ZrTaSn (P4/nmm) | r2SCAN | density of states within about 0.2 eV of the Fermi energy 0.466 states/eV per atom | Drude ħω_p (rms average over x, y and z) 3.880 eV | Drude ħω_p (ab-plane component) 4.400 eV | free-carrier plasma energy in the c direction 2.537 eV | bulk resistivity × MFP, directional mean 18.39 10⁻¹⁶ Ω m² | resistivity–mean free path product in the basal plane 15.32 10⁻¹⁶ Ω m²
AlIr2W, thin (110)-oriented layer, ca. 10 Å thick | HSE06 | density of states within about 0.2 eV of the Fermi energy 0.476 states/eV per atom
Zn3PdN (Pm-3m), fixed PdCu3N cell | r2SCAN+rVV10 | density of states within about 0.2 eV of the Fermi energy 0.309 states/eV per atom
Mn2WVTa4 (P4/mmm), +1% equibiaxial strain in (001) | GAM | density of states within about 0.2 eV of the Fermi energy 0.703 states/eV per atom | strain energy Es 3.826 meV per atom | mean in-plane stress σ∥ (positive = tensile) 3.958 GPa